Compound & Symmetry & Functional & Refractive index at long wavelengths & Electronic permittivity & Refractive index at 589 nm & Birefringence at long wavelengths & Birefringence at 589 nm & Abbe number \\
\hline
CsRbNa₂Cl₄ & P2/m, No. 10 & r2SCAN+rVV10 shifted to the HSE06 gap & 1.60 & 2.55 & 1.62 & 0.009 & 0.010 & 48 \\